| crystal | symmetry | system | functional | Λ_median of heat-carrying phonons [nm] | median heat-carrier speed [km s⁻¹] | median lifetime of the phonons responsible for heat conduction [ps] |
|---|---|---|---|---|---|---|
| MnTi(PO4)2 | P21/m | at 600 K | r²SCAN+U | 13 | 3.2 | 4.0 |